formula  space group  system  method  remark  result
SrNi2Ir  No. 166  -  r2SCAN meta-GGA  -  interband ε2 (0.5 eV) 30; interband ε2 (0.75 eV) 24; interband ε2 (1 eV) 23; interband ε2 (1.25 eV) 31; interband ε2 (1.5 eV) 33; interband ε2 (2 eV) 19
Zr3InC2  No. 194  -  linear response in r2SCAN  -  electron-phonon coupling λ 0.23
FeSi (iron monosilicide)  No. 191  cell parameters taken from FeGe  r2SCAN meta-GGA  -  lowest optical phonon at the zone centre (negative if imaginary) 169.6 cm⁻¹
La4Zr3O12  No. 1  vacancy on the O sublattice, position 1a, x/a = 0.66, y/b = 0.49, z/c = 0.18  DD-RSH-CAM  -  transition level above valence band (+2/+1) 4.88 eV; transition level below conduction band (+2/+1) 1.69 eV; transition level above valence band (+1/0) 5.23 eV; transition level below conduction band (+1/0) 1.34 eV; transition level above valence band (0/-1) 5.49 eV; transition level below conduction band (0/-1) 1.08 eV
gamma-Bi2MoO6  -  bismuth 4f7/2 core state  HSE06 hybrid DFT  -  binding energy from the valence band top 155.22 eV
Hf6ZnGa2  No. 189  -  r2SCAN meta-GGA  -  quadrupole coupling size (Ga) 39.4 MHz; highest NQR line (Ga) 19.7 MHz
Ac2PaPuN6  No. 14  -  HSE06 hybrid DFT  -  calculated band gap 1.86 eV
Ti3Ir2Ge3  P-62m  -  r2SCAN meta-GGA  -  mean Bader basin volume (Ti) 9.9 Å³; mean Bader basin volume (Ir) 20.4 Å³; mean Bader basin volume (Ge) 18.8 Å³
CuAs  P63/mmc  -  PBEsol with the coupling to phonons  -  Sommerfeld coefficient γ 3.50 mJ/(mol K²)
NaRhRuO4  No. 62  -  r2SCAN meta-GGA  -  energy of formation -1.26 eV per atom
Cs2KVF6  No. 166  -  r2SCAN+U  -  quadrupole coupling size (K) 0.081 MHz; highest NQR line (K) 0.041 MHz; field gradient Vzz (V) 8.51 ×10²¹ V/m²; field gradient's asymmetry (V) 0.00; quadrupole coupling size (V) 10.7 MHz; highest NQR line (V) 2.29 MHz
Cu2SnS3  Imm2  -1% biaxial strain in the (001) plane  HSE06 hybrid DFT  -  energy relative to the unstrained cell 1.076 meV/atom; mean in-plane stress, positive in tension -0.837 GPa
Fe3B7O13I boracite  No. 219  -  r2SCAN+U  -  electron density of states mass 25 m_e; effective density of conduction states at 300 K 3.2e+21 per cm³; distance to the next conduction band of its spin 0.00 eV; hole density of states mass 26 m_e; effective density of valence states at 300 K 3.4e+21 per cm³; distance to the next valence band of its spin 0.00 eV
Ra2ScOsO6  No. 225  -  r2SCAN meta-GGA  -  net moment 0.00 μB per atom
Rh2AuSi4  R-3m  -  r2SCAN meta-GGA  -  field gradient Vzz (Rh) -2.79 ×10²¹ V/m²; field gradient's asymmetry (Rh) 0.00
delafossite cuprous aluminate  No. 166  -  RPA@r2SCAN  -  energy of formation -2.37 eV per atom
ScHf(CN2)2N  P21/m  -  r2SCAN+rVV10  -  density 4.81 g/cm³; energy above competing phases 49 meV/atom; cohesive energy 6.61 eV/atom
non-crystalline SiO2-Ta2O5-HfO2 (34.9 mol% HfO2 and 20.5 mol% Ta2O5, balance SiO2)  -  -  r2SCAN+rVV10  a learned potential made the glass; this method failed its lab check; its conductivities tend to be low  Allen-Feldman thermal conductivity (600 K) 0.691 W/(m K)
CuGeIrS4  Imma  -  r2SCAN meta-GGA  -  energy above hull 0.0 meV/atom; cohesive energy 4.34 eV/atom; density 6.23 g/cm³; formation energy with spin-orbit coupling -0.526 eV/atom
MnCr2VTe6  R-3  -  r2SCAN with spin-orbit coupling, self-consistent  -  self-consistent anisotropy constant K in r2SCAN 3.64 MJ/m³
Ga2NP  Cm  Cd substituting for Ga (site 1 of 6), 1 in 12  HSE06 hybrid DFT  -  calculated widest gap near the Fermi level 0.413 eV; calculated gap between filled and empty levels 0.000 eV
ordered Hf0.5Zr2.5Zn2  No. 123  -  r2SCAN meta-GGA  -  interband ε2 (0.5 eV) 53; interband ε2 (0.75 eV) 51; interband ε2 (1 eV) 32; interband ε2 (1.25 eV) 24; interband ε2 (1.5 eV) 24; interband ε2 (2 eV) 25
RbNa2VCl6  No. 146  -  r2SCAN+U+rVV10  -  electron density of states mass 4.2 m_e; effective density of conduction states at 300 K 2.1e+20 per cm³; distance to the next conduction band of its spin 1.51 eV; distance to the conduction bottom of the other spin 1.22 eV; hole mass 13 m_e; hole density of states mass 9.9 m_e
CuMg2GaS4  I-42m  (110) surface, ending in Mg2S2 over CuGaS2, from the bulk band edges  r2SCAN meta-GGA  -  surface ionization energy 5.39 eV
Y3RhPt2InGe2  No. 38  -  r2SCAN meta-GGA  -  reflectance (450 nm) 47 %; reflectance (550 nm) 47 %; reflectance (633 nm) 48 %; reflectance (650 nm) 48 %
ScHf2Ti3  No. 189  -  r2SCAN meta-GGA  -  mean Bader charge (Sc) 1.18 e; mean Bader charge (Hf) -0.80 e
CaZrSi2O7  C2  electrons  r2SCAN + SOC  -  highest power factor over relaxation time (300 K) 8.7 ×10¹⁰ W/(m K² s); highest power factor over relaxation time (600 K) 13 ×10¹⁰ W/(m K² s); highest power factor over relaxation time (900 K) 14 ×10¹⁰ W/(m K² s)
NaCd4P3  No. 166  (11-20) surface plane, 10.8-Å-thick slab  DFT (PBEsol)  -  surface energy 0.61 J/m²
C18H8F6N2  No. 14  -  r2SCAN+rVV10  -  hole mass (at 3° from [101]) 0.64 m_e; hole mass (at 11° from [10−1]) 6.1 m_e
Sr5Pt2  No. 15  -  r2SCAN meta-GGA  -  resistivity times mean free path along worst axis 52.7 ×10⁻¹⁶ Ω m²
YScNiCu  No. 38  -  r2SCAN meta-GGA  -  states at the Fermi level per eV per atom of its element (Y 4d) 0.80; states at the Fermi level per eV per atom of its element (Sc 3d) 0.78; states at the Fermi level per eV per atom of its element (Ni 3d) 0.26; states at the Fermi level per eV per atom of its element (Cu 3d) 0.063
TaCu8  I4/mmm  -  r2SCAN meta-GGA  doubtful: it includes the strain energy of another functional's geometry  energy of formation 0.14 eV per atom